Computed values

1. ilmenite-type ZnGeO3 in R-3, Sb substitutional on Ge (Sb_{Ge}), under the most favorable growth conditions for the defect: r²SCAN with HSE06 band edges (remark: further charges may be stable) formation energy with the Fermi level at midgap -0.41 eV
2. LuNbO4 in P2/c, interstitial H, in the growth that favours it most: r²SCAN with HSE06 band edges formation energy with the Fermi level at midgap 0.69 eV
3. cubic NaYRuH6 in F-43m, Ru vacancy (V_{Ru}), under the most favorable growth conditions for the defect: r²SCAN with HSE06 band edges formation energy with the Fermi level at midgap 4.06 eV
4. monoclinic Sn2P2Se6 in P21/c, H interstitial (H_{i}), under the most favorable growth conditions for the defect: r²SCAN+rVV10 with HSE06 band edges (remark: further charges may be stable) formation energy with the Fermi level at midgap 1.39 eV